Calculated properties

With PBEsol, we obtain for α-Nb2C [Pnma, No. 62] a unit-cell volume (12 atoms) of 165.2 Å³.